Computed values

Q: What does r²SCAN give for BiO4Y (I41/amd, #141)?
A: The unit cell volume (24 atoms) is 374.1 Å³.

Task: estimate the r²SCAN result for Gd2NbO7Sc (Imma, #74).
Answer: unit cell volume (Z = 4) 566.3 Å³

Q: What does SevenNet-l3i5 (machine-learned potential) give for Se3Sn4Te (Pm-3m, #221)?
A: The unit cell volume is 232.3 Å³, the number of formula units Z is 1 and the volume per atom is 29.03 Å³.

Q: What does PBEsol give for BaZn (Pm-3m)?
A: The unit cell volume is 63.20 Å³ and the number of atoms in the cell is 2.

Q: What does r²SCAN+U give for Cl8Li2SnU (P-1, #2)?
A: The unit cell volume (Z = 1) is 340.9 Å³.

Task: estimate the r²SCAN result for HfTi3N2 (Pmn21).
Answer: unit cell volume 156.8 Å³ and number of formula units Z 2

Q: What does PBEsol give for Mg2SSe (P-4m2, #115)?
A: The unit cell volume is 97.11 Å³ and the number of formula units Z is 1.

Task: estimate the r²SCAN result for dinickel germanide (Pnma, #62).
Answer: unit cell volume (12 atoms) 138.7 Å³